DFT results

| crystal | symmetry | theory | result |
|---|---|---|---|
| SrNiAgSi | R3m | PBEsol+DMFT | electronic specific-heat coefficient γ 5.444 mJ/(mol K²) |
| MgNiRuIn intermetallic | No. 216 | r2SCAN | energy above hull (E_hull) 79 meV/atom; crystal binding energy relative to isolated atoms 3.86 eV/atom; total density of states (TDOS) at EF 0.44 per eV per atom; γ_bare 4.12 mJ/(mol K²); ρ 8.26 g/cc |
| LaPtAl5 | P4/mmm | r2SCAN | energy above hull (E_hull) 118 meV/atom; crystal binding energy relative to isolated atoms 4.55 eV/atom; total density of states (TDOS) at EF 0.38 per eV per atom; γ_bare 6.30 mJ/(mol K²); ρ 5.71 g/cc; spin-orbit-corrected formation energy per atom -0.614 eV/atom |
| B1 Cs1 Li2 S3 | No. 62 | r2SCAN+rVV10, harmonic | upper-to-lower edge frequency ratio of the lowest phonon band gap (r2SCAN, 1 if no gap) 1.38; zero-point energy (r2SCAN) 54.7 meV/atom; entropy of lattice vibrations at 298 K at the r2SCAN level 197.4 J/(mol K) |
| CoRhZnSn | F-43m | r2SCAN | energy above hull (E_hull) 93 meV/atom; crystal binding energy relative to isolated atoms 3.95 eV/atom; total density of states (TDOS) at EF 0.28 per eV per atom; γ_bare 2.64 mJ/(mol K²); ρ 9.98 g/cc; spin-orbit-corrected formation energy per atom -0.223 eV/atom |
| Nb2WB6 | R-3m | PBEsol+DMFT | electronic specific-heat coefficient γ 9.009 mJ/(mol K²) |
| CaRh2 intermetallic | No. 227 | r2SCAN | molar heat capacity at constant volume at 50 K 24.6 J/(mol K); molar heat capacity at constant volume at 100 K 51.6 J/(mol K); molar heat capacity at constant volume at 200 K 67.5 J/(mol K); molar heat capacity at constant volume at 298 K 71.4 J/(mol K); molar heat capacity at constant volume at 600 K 73.8 J/(mol K); molar heat capacity at constant volume at 1000 K 74.4 J/(mol K) |
| ZrTiBSe | P-6m2 | PBEsol+DMFT | electronic specific-heat coefficient γ 5.580 mJ/(mol K²) |
| YIr3B2 | P6/mmm | r2SCAN | molar heat capacity at constant volume at 50 K 43.2 J/(mol K); molar heat capacity at constant volume at 100 K 79.8 J/(mol K); molar heat capacity at constant volume at 200 K 114.0 J/(mol K); molar heat capacity at constant volume at 298 K 129.0 J/(mol K); molar heat capacity at constant volume at 600 K 143.4 J/(mol K); molar heat capacity at constant volume at 1000 K 147.6 J/(mol K) |
| lanthanum gold aluminum germanide (LaAuAl4Ge2) | No. 166 | r2SCAN | energy above hull (E_hull) 0.0 meV/atom; crystal binding energy relative to isolated atoms 4.23 eV/atom; total density of states (TDOS) at EF 0.20 per eV per atom; γ_bare 3.84 mJ/(mol K²); ρ 5.87 g/cc; spin-orbit-corrected formation energy per atom -0.566 eV/atom |
| scandium molybdenum silicide (ScMo2Si2) | No. 127 | PBEsol+DMFT | electronic specific-heat coefficient γ 10.005 mJ/(mol K²) |
| PdCu2Sn4 intermetallic | No. 166 | r2SCAN | energy above hull (E_hull) 48 meV/atom; crystal binding energy relative to isolated atoms 3.66 eV/atom; total density of states (TDOS) at EF 0.35 per eV per atom; γ_bare 5.74 mJ/(mol K²); ρ 8.24 g/cc; spin-orbit-corrected formation energy per atom -0.093 eV/atom |